DFT results

r2SCAN meta-GGA predicts that HfPd2Pt (space group I4/mmm) has a minimum hafnium–platinum bond distance d_min of 2.81 Å and a nearest-neighbour spacing d(Pd–Pd) of 2.81 Å.
r2SCAN meta-GGA predicts that Sc5PS5 (space group C2/m) has a minimum scandium–sulfur bond distance d_min of 2.53 Å and a minimum scandium–phosphorus bond distance d_min of 2.57 Å.
r2SCAN+rVV10 gives La2YMgTe5 (space group Cmc21) a mean Bader effective charge Q_B of La of 1.68 e, a mean Bader effective charge Q_B of Y of 1.77 e, a mean Bader effective charge Q_B of Mg of 1.59 e and a mean Bader effective charge Q_B of Te of -1.34 e.
r2SCAN meta-GGA predicts that Hf3Fe7Co2 (space group R-3m) has a theoretical bandgap energy of 0.0 eV.
r2SCAN meta-GGA gives Pu2Au3Al4Si2 (space group Cmmm) an absolute local spin moment on Pu including SOC of 4.76 μ_B.
r2SCAN meta-GGA predicts that FeNiRhIr (space group Pmm2) has a formation energy from the elements of -0.1 eV per atom.
DFT (PBEsol) gives Cs2NaSbO4 (space group I-4) a theoretical density of 4.600 g/cm³, an average nearest-neighbor distance of 2.243 Å, an a of 6.446 Å, a unit-cell edge length c of 8.247 Å and a ⟨d⟩ from the Cs site to its 4 NNs of 3.067 Å.
r2SCAN meta-GGA predicts that the (101) surface plane of SrPd2Ga2 (space group P4/nmm) has an E_surf of 1.1 J/m2.
r2SCAN meta-GGA predicts that Sr2BiAmO6 (space group P21/c) has a mean Bader atomic volume of strontium of 17.1 Å^3, a mean Bader atomic volume of bismuth of 16.9 Å^3, a mean Bader atomic volume of americium of 14.7 Å^3 and a mean Bader atomic volume of oxygen of 15.1 Å^3.
r2SCAN meta-GGA predicts that CuMgScSe3 (space group Cmcm) has a C44 of 25.0 GPa, a C55 of 13.2 GPa and a C66 of 5.1 GPa.
r2SCAN+rVV10 with HSE06 band edges gives Se vacancy in Ba5Se4S (space group Immm) (site 4j at 0.5 0 0.3) (remark: further charges may be stable) a no-phonon line energy for hole trapping by the defect in charge state +1 of 1.55 eV and an average phonon energy ⟨ħω⟩ for hole trapping at a defect of charge +1 of 15 meV.
r2SCAN+U predicts that AcCoRuO6 (space group P312) has a net spin moment of 0.2 Bohr magnetons per atom.
r2SCAN meta-GGA gives LaCo2As2 (space group I4/mmm) an Im ε_inter at ħω = 3 eV of 9.9 and an Im ε_inter at ħω = 5 eV of 12.
r2SCAN meta-GGA gives LuSeO3F (space group P-1) (-1.5% biaxial strain in the (001) plane, other dimensions held) a theoretical bandgap energy of 4.6 eV.
r2SCAN meta-GGA predicts that TlCdAlF6 (space group Imma) has a b-axis hole effective mass of 3.3 mₑ, an a-axis hole effective mass of 12 mₑ and a hole effective mass along c of 14 mₑ.
r2SCAN+SOC predicts that RuAl2 (space group Fddd) (remark: The undoped crystal's own electrons and holes change the coefficient by 10 μV/K or more up to 10¹⁸ per cm³ at 300 K, up to 10¹⁹ at 600 K and up to 10¹⁹ at 900 K, and the second set's often at heavier doping and lower temperature too. Those values hang on the gap, and on giving electrons and holes the same relaxation time. HSE06 gives these bands a gap of 0.58 eV) has an undoped c-axis Seebeck coefficient at 300 K of -20 μV/K, an undoped c-axis Seebeck coefficient at 600 K of -56 μV/K and an undoped c-axis Seebeck coefficient at 900 K of -84 μV/K.
HSE06 hybrid DFT predicts that RbLiSiAs2 (space group C2/m) has a theoretical smallest valence-to-conduction band separation at the same k-point of 0.76 eV and a theoretical fundamental gap including spin–orbit effects of 0.60 eV.
r2SCAN meta-GGA predicts that Ag2Au7Ga2 (space group Immm) has a Fermi-level density of states of 0.26 per eV per atom.
r2SCAN meta-GGA predicts that Y5Ru3 (space group I4/mcm) has a bulk modulus B_0 of 78 GPa.
r2SCAN meta-GGA predicts that Ca5Pd3N5 (space group P4/mmm) has a largest local moment of 0.55 μ_B, a magnetic polarization J of 0.00 T and a Fermi-level spin polarization magnitude of 0.00 %.
Boltzmann equation in PBEsol gives CuSbTeSe (space group Pnma) (temperature: 300) an average lattice thermal conductivity at 300 K from the Boltzmann transport equation (PBEsol) of 0.91 W/(m·K), a smallest principal value of the PBEsol BTE lattice thermal conductivity tensor at 300 K of 0.49 W/(m·K), a lattice thermal conductivity anisotropy κ_max/κ_min at 300 K (PBEsol, BTE) of 3.05, an average phonon linewidth-to-frequency ratio at 300 K from the Boltzmann transport equation with PBEsol of 4.57 % and a fraction of lattice thermal conductivity due to wave-like tunneling at 300 K from the Boltzmann transport equation with PBEsol of 13.99 %.
r2SCAN+rVV10 gives HSO3F (space group P212121) an electron mass parallel to the c-axis of 0.59 mₑ, an effective electron mass in the a direction of 0.61 mₑ and a conduction-band effective mass along b of 0.68 mₑ.
r2SCAN meta-GGA predicts that Sc4MgPdAl2 (space group R-3m) has a Sc 3d partial density of states at the Fermi level per eV per Sc atom of 0.62, a Pd 4d partial density of states at the Fermi level per eV per Pd atom of 0.22 and an Al 3p partial density of states at the Fermi level per eV per Al atom of 0.15.
r2SCAN+rVV10 predicts that SbS8Cl3 (space group P-1) has a mean Bader effective charge Q_B of Sb of 1.63 e, a mean Bader effective charge Q_B of S of 0.01 e and a mean Bader effective charge Q_B of Cl of -0.57 e.
r2SCAN meta-GGA gives Y3Ni8Zn (space group R3m) a lightness in the CIE L*a*b* color space of 80, a color coordinate a* of 1, a CIE 1976 b* coordinate of 6 and a CIELAB chroma C* of 6.
r2SCAN+SOC gives TlScSnS3 (space group Cmcm) a spin splitting of the valence band of 0.00 meV, a VB spin-splitting coefficient α of 0.00 eV Å, a conduction-band spin splitting of 0.00 meV and a coefficient α of the linear-in-k spin splitting in the conduction band of 0.00 eV Å.
r2SCAN meta-GGA predicts that La2Co2AlC (space group Immm) has a plasma frequency ω_p of 2.27 eV, a root-mean-square Fermi velocity of 2.54 ×10⁵ m/s, a ρλ of 26.8 ×10⁻¹⁶ Ω m², a minimum plasma energy ħω_p of 2.07 eV, a largest intraband plasma frequency of 2.53 eV and an electrical resistivity times electron mean free path (ρ·λ) for transport along the best axis of 22.6 ×10⁻¹⁶ Ω m².
r2SCAN+rVV10 gives SrBi2Cu2O4Se2 (space group I4/mmm) a Sr 4d partial density of states at the Fermi level per eV per Sr atom of 0.053, a Bi 6s partial density of states at the Fermi level per eV per Bi atom of 0.11, a Bi 6p partial density of states at the Fermi level per eV per Bi atom of 0.053, a Cu 3d partial density of states at the Fermi level per eV per Cu atom of 0.57, an O 2p partial density of states at the Fermi level per eV per O atom of 0.58 and a Se 4p partial density of states at the Fermi level per eV per Se atom of 1.02.
r2SCAN meta-GGA predicts that Rb3MnH5 (space group I4/mcm) has a G-modulus of 10.1 GPa, a Young's modulus of 24.5 GPa, a Poisson's ratio of 0.22, a theoretical density of 2.79 g/cm³, a bulk modulus B of 14.4 GPa and a universal elastic anisotropy index of 0.16.
MACE-MPA-0 (machine-learned potential) gives Zn4NiAu (space group P4/mmm) a lowest zone-centre optic mode frequency (negative when imaginary) of 68.89 cm⁻¹.
r2SCAN+U predicts that ZrVO4 (space group I41md) (remark: has imaginary modes; without LO-TO splitting) has a highest phonon wavenumber at q = 0 (without LO–TO splitting) of 791 cm⁻¹.
r2SCAN+rVV10 gives amorphous 39.9Al2O3-50.3SiO2-9.8CaO (mol%) (remark: a learned potential made the glass; this method failed its lab check; its conductivities tend to be low) an Allen–Feldman thermal conductivity κ_AF at T = 100 K of 0.470 W/(m·K), an Allen–Feldman thermal conductivity κ_AF at T = 150 K of 0.690 W/(m·K), an Allen–Feldman thermal conductivity κ_AF at T = 200 K of 0.850 W/(m·K), an Allen–Feldman thermal conductivity κ_AF at T = 250 K of 0.966 W/(m·K), an Allen–Feldman thermal conductivity κ_AF at T = 400 K of 1.16 W/(m·K) and an Allen–Feldman thermal conductivity κ_AF at T = 500 K of 1.23 W/(m·K).